Calculated properties

Formula, Symmetry, Functional, Optical absorption per unit volume of a small spherical particle in water between 400 and 700 nm [μm²/μm³], Optical absorption per unit volume of a small spherical particle in water between 700 and 1350 nm [μm²/μm³]
TlCuScS3, "P21/m, #11", DFT-r2SCAN, 5.4, 8.4